Calculated properties

Within PET-MAD corrected by r2SCAN, by thermodynamic integration, NaYF$_4$ [P3] is found to have a melting point of 988 K, a heat of fusion by a potential corrected by DFT of 57.0 kJ/mol and a relative volume change upon melting from a DFT-corrected interatomic potential of 16.7 %.

Within PET-MAD corrected by r2SCAN, by thermodynamic integration, D88 Zr$_5$Si$_3$ is found to have a melting point of 2599 K, a heat of fusion by a potential corrected by DFT of 317.6 kJ/mol and a relative volume change upon melting from a DFT-corrected interatomic potential of 5.7 %. Measurements on Zr5Si3 (P63/mcm) find a melting point of 2483 K (incongruent (peritectic)).